Calculated properties

Formula, Symmetry, Functional, Result
Y6IrI10, P-1, r²SCAN+rVV10, "n-type DOS effective mass 5.5 m₀; conduction band effective density of states Nc at 300 K 3.2e+20 per cm³; energy separation to the next conduction band of the same spin 0.61 eV; energy separation to the opposite-spin conduction band minimum 0.64 eV; mh 1.8 m₀; m*_DOS,h 2.5 m₀"
C8H14N2O9Sr, C2/c, r²SCAN+rVV10, "n-type DOS effective mass 14 m₀; conduction band effective density of states Nc at 300 K 1.3e+21 per cm³; spacing of the two lowest CBs 0.00 eV; mh 3.6 m₀; m*_DOS,h 3.3 m₀; effective density of states at the valence band edge at 300 K 1.5e+20 per cm³"
Na2Tl2MnO6, C2/m, r²SCAN, "n-type DOS effective mass 0.49 m₀; conduction band effective density of states Nc at 300 K 8.7e+18 per cm³; energy separation to the next conduction band of the same spin 0.78 eV; mh 6.9 m₀; m*_DOS,h 6.7 m₀; effective density of states at the valence band edge at 300 K 4.4e+20 per cm³"
BaPtH4, Immm, r²SCAN, "n-type DOS effective mass 0.60 m₀; conduction band effective density of states Nc at 300 K 1.2e+19 per cm³; spacing of the two lowest CBs 2.55 eV; mh 0.82 m₀; m*_DOS,h 0.87 m₀; effective density of states at the valence band edge at 300 K 2e+19 per cm³"
Rb2NaZn2F7, I4/mmm, r²SCAN, "n-type DOS effective mass 0.49 m₀; conduction band effective density of states Nc at 300 K 8.6e+18 per cm³; spacing of the two lowest CBs 1.62 eV; mh 2.6 m₀; m*_DOS,h 14 m₀; effective density of states at the valence band edge at 300 K 1.4e+21 per cm³"
NH4H2PO3, P21/c, r²SCAN+rVV10, "n-type DOS effective mass 5.2 m₀; conduction band effective density of states Nc at 300 K 3e+20 per cm³; spacing of the two lowest CBs 0.00 eV; mh 5.2 m₀; m*_DOS,h 6.5 m₀; effective density of states at the valence band edge at 300 K 4.2e+20 per cm³"
Ag4Bi2O5, Pnna, r²SCAN, "n-type DOS effective mass 2.4 m₀; conduction band effective density of states Nc at 300 K 9.5e+19 per cm³; spacing of the two lowest CBs 0.00 eV; mh 2.9 m₀; m*_DOS,h 6.3 m₀; effective density of states at the valence band edge at 300 K 3.9e+20 per cm³"
Ca4Si3O9(OH)2, Ama2, r²SCAN, "n-type DOS effective mass 0.51 m₀; conduction band effective density of states Nc at 300 K 9.2e+18 per cm³; spacing of the two lowest CBs 0.28 eV; mh 45 m₀; m*_DOS,h 18 m₀; effective density of states at the valence band edge at 300 K 2e+21 per cm³"
Rb2Mg3Br8, C2/m, r²SCAN+rVV10, "n-type DOS effective mass 0.36 m₀; conduction band effective density of states Nc at 300 K 5.5e+18 per cm³; spacing of the two lowest CBs 1.51 eV; mh 3.9 m₀; m*_DOS,h 8.1 m₀; effective density of states at the valence band edge at 300 K 5.8e+20 per cm³"
SiO2, Pm-3m, r²SCAN, "n-type DOS effective mass 0.77 m₀; conduction band effective density of states Nc at 300 K 1.7e+19 per cm³; spacing of the two lowest CBs 0.63 eV; m*_DOS,h 23 m₀; effective density of states at the valence band edge at 300 K 2.8e+21 per cm³; valence-band separation Ev1 − Ev2 0.00 eV"
Rb2Co3S4, Ibam, r²SCAN, "n-type DOS effective mass 5.7 m₀; conduction band effective density of states Nc at 300 K 3.4e+20 per cm³; energy separation to the next conduction band of the same spin 0.00 eV; mh 12 m₀; m*_DOS,h 17 m₀; effective density of states at the valence band edge at 300 K 1.8e+21 per cm³"
RbLi(NH2)2, Pnma, r²SCAN+rVV10, "n-type DOS effective mass 0.48 m₀; conduction band effective density of states Nc at 300 K 8.4e+18 per cm³; spacing of the two lowest CBs 0.92 eV; mh 3.2 m₀; m*_DOS,h 4.7 m₀; effective density of states at the valence band edge at 300 K 2.5e+20 per cm³"
LiAgMnI4, I-4, r²SCAN+U+rVV10, "n-type DOS effective mass 0.49 m₀; conduction band effective density of states Nc at 300 K 8.6e+18 per cm³; energy separation to the next conduction band of the same spin 0.05 eV; energy separation to the opposite-spin conduction band minimum 0.08 eV; mh 1.3 m₀; m*_DOS,h 1.9 m₀"
K6MoP4, P63mc, r²SCAN+rVV10, "n-type DOS effective mass 3.6 m₀; conduction band effective density of states Nc at 300 K 1.7e+20 per cm³; spacing of the two lowest CBs 0.05 eV; mh 4.1 m₀; m*_DOS,h 3.1 m₀; effective density of states at the valence band edge at 300 K 1.4e+20 per cm³"
U3Pt3Sb4, I-43d, r²SCAN, "n-type DOS effective mass 5.3 m₀; conduction band effective density of states Nc at 300 K 3.1e+20 per cm³; energy separation to the next conduction band of the same spin 0.01 eV; mh 1.2 m₀; m*_DOS,h 1.1 m₀; effective density of states at the valence band edge at 300 K 2.8e+19 per cm³"
NaSr2CeF8, I-4m2, r²SCAN+U, "n-type DOS effective mass 43 m₀; conduction band effective density of states Nc at 300 K 7e+21 per cm³; energy separation to the next conduction band of the same spin 0.00 eV; energy separation to the opposite-spin conduction band minimum 0.84 eV; m*_DOS,h 25 m₀; effective density of states at the valence band edge at 300 K 3.1e+21 per cm³"